Simulation summary

AgMg2InSe4 (Cm) was studied in r2SCAN+rVV10, where its elastic constant (C44) equals 13.2 GPa, its elastic constant (C55) equals 15.6 GPa, its elastic constant (C66) equals 11.9 GPa, its elastic constant (C15) equals 5.4 GPa, its elastic constant (C25) equals -0.3 GPa and its elastic constant (C35) equals 1.0 GPa.
ordered Ga1.5Al0.5O3 (R-3) was studied in LDA (remark: doubtful: it includes the strain energy of another functional's geometry), where its energy of formation equals -2.41 eV/atom.
Within r2SCAN's bands fitted to HSE06's (with spin-orbit coupling), AgAu2Ge2Si3P6 (I-42m) (temperature: 900, bands: hse06, carriers: holes, doping: 19) is found to have a band gap of the bands used, in HSE06 with spin-orbit coupling of 0.74 eV.
kesterite ZnAg2GeSe4 was studied in r2SCAN, where its mean Bader basin volume (Ag) equals 23.5 Å³, its mean Bader basin volume (Zn) equals 14.9 Å³, its mean Bader basin volume (Ge) equals 16.2 Å³ and its mean Bader basin volume (Se) equals 30.2 Å³.
Within r2SCAN with HSE06 band edges, interstitial Te in Ge(TeO3)2 (P21/c) (in the growth that favours it most) (remark: further charges may be stable) is found to have a formation energy with Fermi level in mid gap of 2.76 eV.
Within r2SCAN+rVV10, K8Bi2Se (Immm) is found to have a field gradient Vzz (Bi) of -14.9 ×10²¹ V/m², a field gradient's asymmetry (Bi) of 0.18, a quadrupole coupling size (Bi) of 152 MHz, a highest NQR line (Bi) of 25.2 MHz, a field gradient Vzz (Se) of 7.24 ×10²¹ V/m² and a field gradient's asymmetry (Se) of 0.17.
Within r2SCAN with HSE06 band edges, the V_{Nd} defect in Nd4Na5Si4O16F (I-4) (defect formation energy minimized over growth conditions) (remark: further charges may be stable) is found to have a formation energy with Fermi level at valence band top (charge 0) of 6.30 eV, a formation energy with Fermi level at valence band top (charge -1) of 7.44 eV, a formation energy with Fermi level at valence band top (charge -2) of 8.74 eV and a formation energy with Fermi level at valence band top (charge -3) of 11.35 eV.
IrLi6NaO6 (C2/m) was studied in r2SCAN, where its energy above hull equals 34 meV/atom, its cohesive energy equals 4.21 eV/atom, its density equals 4.55 g/cm³ and its formation energy with spin-orbit coupling equals -1.737 eV/atom.